First-principles data

CaCoGa (No. 129) | r2SCAN | TN: 272 K | magnetic ordering temperature in the mean-field approximation: 519 K | TCW: -742 K | bandwidth of the spin-wave dispersion: 256 meV